When cubic NiIrMo2Si2 in F-43m is calculated with PET-OMat-S (machine-learned potential), the cell volume per atom is 15.6 Å³ per atom. We ran r²SCAN on monoclinic Zn3Mg3GeS8 in C2/m and found that its cell volume per atom is 17.9 Å³ per atom.